{"formula": "TiV6Al2", "sg": "C2/m", "xc": "DFT (r2SCAN)", "plasma frequency [eV]": 1.49, "rms electron group velocity at E_F [×10⁵ m/s]": 1.54, "figure of merit ρ_0λ [×10⁻¹⁶ Ω m²]": 37.4, "plasma frequency along the direction where it is lowest [eV]": 1.41, "max. plasma freq. [eV]": 1.58, "best-axis ρλ [×10⁻¹⁶ Ω m²]": 33.4}
{"formula": "Sr2Ag3AlGe4", "sg": "P-4m2", "xc": "DFT (r2SCAN)", "plasma frequency [eV]": 4.36, "rms electron group velocity at E_F [×10⁵ m/s]": 7.63, "figure of merit ρ_0λ [×10⁻¹⁶ Ω m²]": 21.3, "plasma frequency along the direction where it is lowest [eV]": 1.69, "max. plasma freq. [eV]": 5.20, "best-axis ρλ [×10⁻¹⁶ Ω m²]": 15.2}
{"formula": "Y2ScMgN", "sg": "P4/mmm", "xc": "DFT (r2SCAN)", "plasma frequency [eV]": 2.41, "rms electron group velocity at E_F [×10⁵ m/s]": 2.87, "figure of merit ρ_0λ [×10⁻¹⁶ Ω m²]": 25.7, "plasma frequency along the direction where it is lowest [eV]": 2.33, "max. plasma freq. [eV]": 2.56, "best-axis ρλ [×10⁻¹⁶ Ω m²]": 24.4}
{"formula": "IrAl3", "sg": "Cmcm", "xc": "DFT (r2SCAN)", "plasma frequency [eV]": 3.91, "rms electron group velocity at E_F [×10⁵ m/s]": 6.74, "figure of merit ρ_0λ [×10⁻¹⁶ Ω m²]": 23.2, "plasma frequency along the direction where it is lowest [eV]": 2.85, "max. plasma freq. [eV]": 4.67, "best-axis ρλ [×10⁻¹⁶ Ω m²]": 16.9}